Computed values

[LDA] V2PdCu in P4/mmm: heat of formation = -0.1 eV/atom
[r²SCAN+rVV10 shifted to the HSE06 gap] tetragonal As1 Bi1 O1 Sr4 in I4mm, No. 107: ordinary-ray index of refraction at a wavelength of 589 nm = 3.36, refractive index nc at 589 nm = 3.11
[r²SCAN+rVV10] tetragonal Ag2 Cd1 Si1 Te4 in I-4, No. 82: bulk elastic modulus = 47 GPa
[r²SCAN+rVV10] tetragonal Cs1 Li1 Se1 in P4/nmm, No. 129: heat of formation = -1.4 eV/atom